K2TiI6O18 (space group R-3) by r2SCAN meta-GGA → phonon contribution to the entropy (T = 50 K) 73 J/(mol K), phonon contribution to the entropy (T = 100 K) 213 J/(mol K), phonon contribution to the entropy (T = 200 K) 462 J/(mol K), phonon contribution to the entropy (T = 298 K) 653 J/(mol K), phonon contribution to the entropy (T = 600 K) 1061 J/(mol K), phonon contribution to the entropy (T = 1000 K) 1388 J/(mol K)
V2KSbO8 (space group Pnma) by r2SCAN meta-GGA → phonon contribution to the entropy (T = 50 K) 24 J/(mol K), phonon contribution to the entropy (T = 100 K) 76 J/(mol K), phonon contribution to the entropy (T = 200 K) 174 J/(mol K), phonon contribution to the entropy (T = 298 K) 254 J/(mol K), phonon contribution to the entropy (T = 600 K) 427 J/(mol K), phonon contribution to the entropy (T = 1000 K) 570 J/(mol K)
Zn4B6O13 (space group I-43m) by r2SCAN meta-GGA → phonon contribution to the entropy (T = 50 K) 9 J/(mol K), phonon contribution to the entropy (T = 100 K) 53 J/(mol K), phonon contribution to the entropy (T = 200 K) 161 J/(mol K), phonon contribution to the entropy (T = 298 K) 269 J/(mol K), phonon contribution to the entropy (T = 600 K) 550 J/(mol K), phonon contribution to the entropy (T = 1000 K) 807 J/(mol K)
FeGeMoO6 (space group P42nm) by r²SCAN+U → phonon contribution to the entropy (T = 50 K) 4.5 J/(mol K), phonon contribution to the entropy (T = 100 K) 24.3 J/(mol K), phonon contribution to the entropy (T = 200 K) 83.7 J/(mol K), phonon contribution to the entropy (T = 298 K) 141.3 J/(mol K), phonon contribution to the entropy (T = 600 K) 271.8 J/(mol K), phonon contribution to the entropy (T = 1000 K) 380.7 J/(mol K)
BaCaMg2Ge2 (space group P-3m1) by r2SCAN meta-GGA → phonon contribution to the entropy (T = 50 K) 31.8 J/(mol K), phonon contribution to the entropy (T = 100 K) 86.4 J/(mol K), phonon contribution to the entropy (T = 200 K) 169.8 J/(mol K), phonon contribution to the entropy (T = 298 K) 224.4 J/(mol K), phonon contribution to the entropy (T = 600 K) 326.4 J/(mol K), phonon contribution to the entropy (T = 1000 K) 402.0 J/(mol K)
GaAl3N4 (space group Pmn21) by r2SCAN meta-GGA → phonon contribution to the entropy (T = 50 K) 1.6 J/(mol K), phonon contribution to the entropy (T = 100 K) 12.8 J/(mol K), phonon contribution to the entropy (T = 200 K) 49.6 J/(mol K), phonon contribution to the entropy (T = 298 K) 91.2 J/(mol K), phonon contribution to the entropy (T = 600 K) 197.6 J/(mol K), phonon contribution to the entropy (T = 1000 K) 291.2 J/(mol K)
β′-ZnAg (space group Pm-3m) by r2SCAN meta-GGA → phonon contribution to the entropy (T = 50 K) 14.6 J/(mol K), phonon contribution to the entropy (T = 100 K) 37.0 J/(mol K), phonon contribution to the entropy (T = 200 K) 67.6 J/(mol K), phonon contribution to the entropy (T = 298 K) 86.6 J/(mol K), phonon contribution to the entropy (T = 600 K) 121.0 J/(mol K), phonon contribution to the entropy (T = 1000 K) 146.4 J/(mol K)
Sc4SiSe3 (space group I4/mmm) by r2SCAN meta-GGA → phonon contribution to the entropy (T = 50 K) 16.8 J/(mol K), phonon contribution to the entropy (T = 100 K) 70.4 J/(mol K), phonon contribution to the entropy (T = 200 K) 171.2 J/(mol K), phonon contribution to the entropy (T = 298 K) 242.4 J/(mol K), phonon contribution to the entropy (T = 600 K) 376.0 J/(mol K), phonon contribution to the entropy (T = 1000 K) 476.8 J/(mol K)
V3FeO8 (space group Cm) by r²SCAN+U → phonon contribution to the entropy (T = 50 K) 7 J/(mol K), phonon contribution to the entropy (T = 100 K) 38 J/(mol K), phonon contribution to the entropy (T = 200 K) 122 J/(mol K), phonon contribution to the entropy (T = 298 K) 200 J/(mol K), phonon contribution to the entropy (T = 600 K) 376 J/(mol K), phonon contribution to the entropy (T = 1000 K) 521 J/(mol K)
ScSeS (space group C2/m) by r2SCAN meta-GGA → phonon contribution to the entropy (T = 50 K) 9.0 J/(mol K), phonon contribution to the entropy (T = 100 K) 29.7 J/(mol K), phonon contribution to the entropy (T = 200 K) 66.9 J/(mol K), phonon contribution to the entropy (T = 298 K) 93.3 J/(mol K), phonon contribution to the entropy (T = 600 K) 143.4 J/(mol K), phonon contribution to the entropy (T = 1000 K) 181.2 J/(mol K)
tetragonal Cu3YBa2O6 by r2SCAN meta-GGA → phonon contribution to the entropy (T = 50 K) 28 J/(mol K), phonon contribution to the entropy (T = 100 K) 95 J/(mol K), phonon contribution to the entropy (T = 200 K) 220 J/(mol K), phonon contribution to the entropy (T = 298 K) 314 J/(mol K), phonon contribution to the entropy (T = 600 K) 505 J/(mol K), phonon contribution to the entropy (T = 1000 K) 654 J/(mol K)
IrBa2O4 (space group I41/acd) by r2SCAN meta-GGA → phonon contribution to the entropy (T = 50 K) 18.9 J/(mol K), phonon contribution to the entropy (T = 100 K) 60.9 J/(mol K), phonon contribution to the entropy (T = 200 K) 136.5 J/(mol K), phonon contribution to the entropy (T = 298 K) 192.5 J/(mol K), phonon contribution to the entropy (T = 600 K) 304.5 J/(mol K), phonon contribution to the entropy (T = 1000 K) 391.3 J/(mol K)
MgTa2O6 (space group P321) by r2SCAN meta-GGA → phonon contribution to the entropy (T = 50 K) 8.1 J/(mol K), phonon contribution to the entropy (T = 100 K) 32.4 J/(mol K), phonon contribution to the entropy (T = 200 K) 94.5 J/(mol K), phonon contribution to the entropy (T = 298 K) 153.0 J/(mol K), phonon contribution to the entropy (T = 600 K) 284.4 J/(mol K), phonon contribution to the entropy (T = 1000 K) 393.3 J/(mol K)
Pb3O4 (space group Pbam) by r2SCAN meta-GGA → phonon contribution to the entropy (T = 50 K) 34.3 J/(mol K), phonon contribution to the entropy (T = 100 K) 79.1 J/(mol K), phonon contribution to the entropy (T = 200 K) 154.0 J/(mol K), phonon contribution to the entropy (T = 298 K) 210.7 J/(mol K), phonon contribution to the entropy (T = 600 K) 323.4 J/(mol K), phonon contribution to the entropy (T = 1000 K) 410.2 J/(mol K); vs measured: Pb3O4 (minium, tetragonal, P42/mbc): standard entropy 50.5 cal/(mol K) (298 K)
GaSiTe3 (space group P-31m) by r²SCAN+rVV10 → phonon contribution to the entropy (T = 50 K) 36.0 J/(mol K), phonon contribution to the entropy (T = 100 K) 87.5 J/(mol K), phonon contribution to the entropy (T = 200 K) 157.5 J/(mol K), phonon contribution to the entropy (T = 298 K) 203.0 J/(mol K), phonon contribution to the entropy (T = 600 K) 287.0 J/(mol K), phonon contribution to the entropy (T = 1000 K) 350.5 J/(mol K)
KBe2B3O7 (space group C2/c) by r2SCAN meta-GGA → phonon contribution to the entropy (T = 50 K) 10 J/(mol K), phonon contribution to the entropy (T = 100 K) 42 J/(mol K), phonon contribution to the entropy (T = 200 K) 108 J/(mol K), phonon contribution to the entropy (T = 298 K) 169 J/(mol K), phonon contribution to the entropy (T = 600 K) 324 J/(mol K), phonon contribution to the entropy (T = 1000 K) 467 J/(mol K)
C6H8KN5O2 (space group C2/c) by r²SCAN+rVV10 → phonon contribution to the entropy (T = 50 K) 40 J/(mol K), phonon contribution to the entropy (T = 100 K) 99 J/(mol K), phonon contribution to the entropy (T = 200 K) 196 J/(mol K), phonon contribution to the entropy (T = 298 K) 277 J/(mol K), phonon contribution to the entropy (T = 600 K) 482 J/(mol K), phonon contribution to the entropy (T = 1000 K) 686 J/(mol K)
Ac2CeRb3S6 (space group C2/m) by r²SCAN+rVV10 → phonon contribution to the entropy (T = 50 K) 70 J/(mol K), phonon contribution to the entropy (T = 100 K) 184 J/(mol K), phonon contribution to the entropy (T = 200 K) 354 J/(mol K), phonon contribution to the entropy (T = 298 K) 464 J/(mol K), phonon contribution to the entropy (T = 600 K) 670 J/(mol K), phonon contribution to the entropy (T = 1000 K) 821 J/(mol K)
Zn2GeAs4 (space group Pnma) by r2SCAN meta-GGA → phonon contribution to the entropy (T = 50 K) 29.4 J/(mol K), phonon contribution to the entropy (T = 100 K) 86.8 J/(mol K), phonon contribution to the entropy (T = 200 K) 180.6 J/(mol K), phonon contribution to the entropy (T = 298 K) 243.6 J/(mol K), phonon contribution to the entropy (T = 600 K) 361.9 J/(mol K), phonon contribution to the entropy (T = 1000 K) 450.1 J/(mol K)
CuZr4P (space group P4/mcc) by r2SCAN meta-GGA → phonon contribution to the entropy (T = 50 K) 14.4 J/(mol K), phonon contribution to the entropy (T = 100 K) 60.0 J/(mol K), phonon contribution to the entropy (T = 200 K) 139.8 J/(mol K), phonon contribution to the entropy (T = 298 K) 194.4 J/(mol K), phonon contribution to the entropy (T = 600 K) 295.8 J/(mol K), phonon contribution to the entropy (T = 1000 K) 371.4 J/(mol K)
TaMnSr2O6 (space group P21/c) by r²SCAN+U → phonon contribution to the entropy (T = 50 K) 16 J/(mol K), phonon contribution to the entropy (T = 100 K) 62 J/(mol K), phonon contribution to the entropy (T = 200 K) 153 J/(mol K), phonon contribution to the entropy (T = 298 K) 227 J/(mol K), phonon contribution to the entropy (T = 600 K) 380 J/(mol K), phonon contribution to the entropy (T = 1000 K) 503 J/(mol K)
CrNa2H2F8 (space group C2/m) by r²SCAN+U → phonon contribution to the entropy (T = 50 K) 22 J/(mol K), phonon contribution to the entropy (T = 100 K) 81 J/(mol K), phonon contribution to the entropy (T = 200 K) 196 J/(mol K), phonon contribution to the entropy (T = 298 K) 285 J/(mol K), phonon contribution to the entropy (T = 600 K) 472 J/(mol K), phonon contribution to the entropy (T = 1000 K) 623 J/(mol K)
TiGeSi (space group C2/c) by r2SCAN meta-GGA → phonon contribution to the entropy (T = 50 K) 3.3 J/(mol K), phonon contribution to the entropy (T = 100 K) 17.7 J/(mol K), phonon contribution to the entropy (T = 200 K) 50.7 J/(mol K), phonon contribution to the entropy (T = 298 K) 75.9 J/(mol K), phonon contribution to the entropy (T = 600 K) 125.4 J/(mol K), phonon contribution to the entropy (T = 1000 K) 162.9 J/(mol K)
Al6Fe (space group Cmcm) by r2SCAN meta-GGA → phonon contribution to the entropy (T = 50 K) 7.0 J/(mol K), phonon contribution to the entropy (T = 100 K) 35.0 J/(mol K), phonon contribution to the entropy (T = 200 K) 105.7 J/(mol K), phonon contribution to the entropy (T = 298 K) 162.4 J/(mol K), phonon contribution to the entropy (T = 600 K) 275.1 J/(mol K), phonon contribution to the entropy (T = 1000 K) 362.6 J/(mol K)
Ba7Rh(BO3)6 (space group R-3) by r2SCAN meta-GGA → phonon contribution to the entropy (T = 50 K) 77 J/(mol K), phonon contribution to the entropy (T = 100 K) 224 J/(mol K), phonon contribution to the entropy (T = 200 K) 486 J/(mol K), phonon contribution to the entropy (T = 298 K) 691 J/(mol K), phonon contribution to the entropy (T = 600 K) 1130 J/(mol K), phonon contribution to the entropy (T = 1000 K) 1504 J/(mol K)
MgGeF6 (space group R-3) by r2SCAN meta-GGA → phonon contribution to the entropy (T = 50 K) 8.8 J/(mol K), phonon contribution to the entropy (T = 100 K) 37.6 J/(mol K), phonon contribution to the entropy (T = 200 K) 103.2 J/(mol K), phonon contribution to the entropy (T = 298 K) 160.0 J/(mol K), phonon contribution to the entropy (T = 600 K) 281.6 J/(mol K), phonon contribution to the entropy (T = 1000 K) 379.2 J/(mol K)
SrAlON (space group Pca21) by r2SCAN meta-GGA → phonon contribution to the entropy (T = 50 K) 6.8 J/(mol K), phonon contribution to the entropy (T = 100 K) 22.0 J/(mol K), phonon contribution to the entropy (T = 200 K) 53.6 J/(mol K), phonon contribution to the entropy (T = 298 K) 80.0 J/(mol K), phonon contribution to the entropy (T = 600 K) 138.8 J/(mol K), phonon contribution to the entropy (T = 1000 K) 186.8 J/(mol K)
CaMo2O4 (space group Fd-3m) by r²SCAN+U → phonon contribution to the entropy (T = 50 K) 8.4 J/(mol K), phonon contribution to the entropy (T = 100 K) 31.5 J/(mol K), phonon contribution to the entropy (T = 200 K) 86.1 J/(mol K), phonon contribution to the entropy (T = 298 K) 135.1 J/(mol K), phonon contribution to the entropy (T = 600 K) 241.5 J/(mol K), phonon contribution to the entropy (T = 1000 K) 326.9 J/(mol K)
CrB-type VB (space group Cmcm) by r2SCAN meta-GGA → phonon contribution to the entropy (T = 50 K) 0.2 J/(mol K), phonon contribution to the entropy (T = 100 K) 2.2 J/(mol K), phonon contribution to the entropy (T = 200 K) 12.0 J/(mol K), phonon contribution to the entropy (T = 298 K) 23.0 J/(mol K), phonon contribution to the entropy (T = 600 K) 50.4 J/(mol K), phonon contribution to the entropy (T = 1000 K) 74.0 J/(mol K); vs measured: standard entropy 28 J/(mol K) (298 K)
PdBaO2 (space group Cmcm) by r2SCAN meta-GGA → phonon contribution to the entropy (T = 50 K) 12.0 J/(mol K), phonon contribution to the entropy (T = 100 K) 36.0 J/(mol K), phonon contribution to the entropy (T = 200 K) 76.8 J/(mol K), phonon contribution to the entropy (T = 298 K) 108.0 J/(mol K), phonon contribution to the entropy (T = 600 K) 171.2 J/(mol K), phonon contribution to the entropy (T = 1000 K) 220.8 J/(mol K)
O1-NiO2 (space group P-3m1) by r²SCAN+U+rVV10 → phonon contribution to the entropy (T = 100 K) 6.0 J/(mol K), phonon contribution to the entropy (T = 200 K) 19.8 J/(mol K), phonon contribution to the entropy (T = 298 K) 35.7 J/(mol K), phonon contribution to the entropy (T = 600 K) 76.5 J/(mol K), phonon contribution to the entropy (T = 1000 K) 111.9 J/(mol K)
GaNa3S3 (space group P21/c) by r2SCAN meta-GGA → phonon contribution to the entropy (T = 50 K) 27.3 J/(mol K), phonon contribution to the entropy (T = 100 K) 81.9 J/(mol K), phonon contribution to the entropy (T = 200 K) 172.9 J/(mol K), phonon contribution to the entropy (T = 298 K) 235.2 J/(mol K), phonon contribution to the entropy (T = 600 K) 352.1 J/(mol K), phonon contribution to the entropy (T = 1000 K) 440.3 J/(mol K)